## orthorhombic La2CuN (Cmcm, No. 63)
DFT-r2SCAN results
per-atom electron population of the occupied La(5d) states: 1.9
band center ε_5d − E_F of occupied La states: -2.13 eV
per-atom electron population of the occupied La(4f) states: 0.2
band center ε_4f − E_F of occupied La states: -2.14 eV
per-atom electron population of the occupied Cu(3d) states: 9.7
band center ε_3d − E_F of occupied Cu states: -3.33 eV

## monoclinic K3PrBi2Se6 (C2/m, No. 12)
r²SCAN+rVV10 results
per-atom electron population of the occupied Se(4p) states: 4.8
occupied Se 4p band centre relative to the VBM: -1.39 eV

## Sc5Mo2C7 (Cmmm)
DFT-r2SCAN results
per-atom electron population of the occupied Sc(3d) states: 1.8
band center ε_3d − E_F of occupied Sc states: -2.53 eV
per-atom electron population of the occupied Mo(4d) states: 5.0
band center ε_4d − E_F of occupied Mo states: -3.10 eV
per-atom electron population of the occupied C(2p) states: 3.3
band center ε_2p − E_F of occupied C states: -3.79 eV

## TlBeB3O6 (Pna21)
DFT-r2SCAN results
per-atom electron population of the occupied Tl(6s) states: 1.8
occupied Tl 6s band centre relative to the VBM: -2.27 eV
per-atom electron population of the occupied Tl(6p) states: 0.5
occupied Tl 6p band centre relative to the VBM: -2.38 eV
per-atom electron population of the occupied B(2p) states: 1.1
occupied B 2p band centre relative to the VBM: -5.28 eV

## tetragonal ScPd14In (P4/mmm, No. 123)
DFT-r2SCAN results
per-atom electron population of the occupied In(5p) states: 2.0
band center ε_5p − E_F of occupied In states: -3.77 eV

## triclinic C16H15N3O3S (P-1, No. 2)
r²SCAN+rVV10 results
per-atom electron population of the occupied N(2p) states: 3.5
occupied N 2p band centre relative to the VBM: -4.48 eV
per-atom electron population of the occupied S(3p) states: 1.5
occupied S 3p band centre relative to the VBM: -7.77 eV

## hexagonal Ca3Au2In3 (P-62m, No. 189)
DFT-r2SCAN results
per-atom electron population of the occupied Au(5d) states: 9.8
band center ε_5d − E_F of occupied Au states: -4.89 eV
per-atom electron population of the occupied In(5s) states: 1.4
band center ε_5s − E_F of occupied In states: -5.28 eV
per-atom electron population of the occupied In(5p) states: 2.6
band center ε_5p − E_F of occupied In states: -2.14 eV

## monoclinic C9H6IN (P21/c, No. 14)
r²SCAN+rVV10 results
per-atom electron population of the occupied I(5p) states: 4.9
occupied I 5p band centre relative to the VBM: -1.79 eV